First-principles data

| compound | symmetry | functional | K0 [GPa] | lab value |
|---|---|---|---|---|
| ordered LaMg₀.₅Zn₀.₅ | P4/mmm, No. 123 | r2SCAN | 40 | - |
| Ag₇CuCr₈Hf₈S₃₂ | Fmm2, No. 42 | r2SCAN | 83 | - |
| Y₂CoSi₃ | P6/mmm, No. 191 | r2SCAN | 111 | - |
| BeReN3 | C2/m | r2SCAN | 74 | - |
| InSb | P-3m1, No. 164 | r²SCAN+rVV10 | 27 | InSb (zincblende, F-43m): bulk modulus 47 GPa |
| Sn₃Ge₄ | R-3m, No. 166 | PBEsol | 54 | - |
| Rh₃Ir₅ | Pmm2, No. 25 | r2SCAN | 342 | - |
| argyrodite Li₆O(PO₄)Cl | - | r2SCAN | 66 | - |
| AuAl | P21/m | r2SCAN | 117 | - |
| BaCu₂SnSe₄ | Ama2, No. 40 | r²SCAN+rVV10 | 44 | - |
| C₃BiH₉ | P-1, No. 2 | r²SCAN+rVV10 | 8 | - |
| TlHgF₃ | Pm-3m, No. 221 | SevenNet-l3i5 (machine-learned potential) | 61 | - |